Computed values

Q: What does r²SCAN give for Pt3 Rh1 Sc3 in R$\bar{3}$?
A: The density of states within about 0.4 eV of the Fermi level is 0.467 states/eV per atom.

Q: What does r²SCAN give for Na6H5F in C2/m?
A: The volume is 13.4 Å³ per atom.

Q: What does r2SCAN+rVV10 give for a Fm$\bar{3}$m La(111)/P6$_2$22 NbSi$_2$(0001) junction?
A: The work of separation is 2.97 J/m², the shortest distance across is 2.76 Å and the contact potential is -0.732 eV.

Task: estimate the optB88-vdW result for a neutral Sc vacancy (V$_{Sc}$) (site 2 of 2) in Al2 Ga1 N5 Sc2 in R3m (supercell of 40 atoms).
Answer: calculated widest gap near the Fermi level 1.233 eV and calculated gap between filled and empty levels 0.000 eV

Q: What does HSE give for Ti3Mo in Cmcm?
A: The lowest optical phonon at the zone centre (negative if imaginary) is -173.9 cm⁻¹.

Task: estimate the HSE result for La5 Te6 Y1 in C2/m.
Answer: calculated band gap 0.00 eV

Task: estimate the PET-OMat-S (machine-learned potential) result for Ga1 Ni2 Y2 in Immm (under biaxial strain of +1.5% in the (001) plane) (remark: without LO-TO splitting).
Answer: highest zone-center phonon frequency 189 cm⁻¹

Q: What does r²SCAN give for AgSb2F12 in P-1?
A: The net magnetic moment is 0.00 μB per atom.

Q: What does r²SCAN give for Cu2 Hf1 Pd5 in I4/mmm?
A: The states at the Fermi level per eV per atom of its element (Hf 5d) is 0.24, the states at the Fermi level per eV per atom of its element (Pd 4d) is 0.067 and the states at the Fermi level per eV per atom of its element (Cu 3d) is 0.070.

Task: estimate the r²SCAN result for Mg1 Pd4 Sc2 Zn1 in R$\bar{3}$m.
Answer: mean interband ε2 from 800 to 2500 nm 13

Q: What does r²SCAN give for O6 Sn1 Sr1 Te1 in P312 (T/K = 300)?
A: The median free path (heat carriers) is 36 nm, the median speed (heat carriers) is 2.7 km/s and the median lifetime (heat carriers) is 14 ps.

In experiments on MnCl2 (R-3m), the formation enthalpy is -481.3 kJ/mol (298 K).
Q: What does vdW-DF-cx give for scacchite (manganese chloride)?
A: The formation energy is -1.21 eV per atom.